Within r²SCAN, MgB<sub>2</sub>C<sub>2</sub> [Pnma] is found to have a formation energy per atom of -0.2 eV per atom.